Simulation summary

BaTi₂F₁₀ [C2/c] | r2SCAN | electron Frohlich coupling: 13.8 | mean longitudinal polar phonon: 49 meV
BaBAsS₄ [Pnma] | r2SCAN+rVV10 and r2SCAN | electron Frohlich coupling: 2.15 | electron polaron binding: 54 meV | electron polaron mass: 1.2 m_e | hole Frohlich coupling: 3.05 | hole polaron binding: 78 meV | hole polaron mass: 3.3 m_e
SrBi₃CuS₆ [Pmc2₁] | r2SCAN | electron Frohlich coupling: 1.35 | electron polaron binding: 34 meV | electron polaron mass: 0.55 m_e | mean longitudinal polar phonon: 25 meV
Ag₂TiTeO₆ [R3] | r2SCAN | electron Frohlich coupling: 1.46 | electron polaron binding: 81 meV | electron polaron mass: 0.63 m_e | hole Frohlich coupling: 3.42 | hole polaron binding: 204 meV
Ba₂Zr₃O₈ [C2/m] | r2SCAN | electron Frohlich coupling: 4.03 | electron polaron binding: 280 meV | electron polaron mass: 4.6 m_e | mean longitudinal polar phonon: 66 meV
CsSO3F [P21/c] | r2SCAN | electron Frohlich coupling: 4.95 | electron polaron binding: 128 meV | electron polaron mass: 2.0 m_e | mean longitudinal polar phonon: 24 meV
BaSrGa₄O₈ [Imm2] | r2SCAN | electron Frohlich coupling: 2.45 | electron polaron binding: 115 meV | electron polaron mass: 0.60 m_e | mean longitudinal polar phonon: 45 meV
Sr₂SiO₄ [Fddd] | r2SCAN | electron Frohlich coupling: 2.35 | electron polaron binding: 137 meV | electron polaron mass: 0.70 m_e | mean longitudinal polar phonon: 56 meV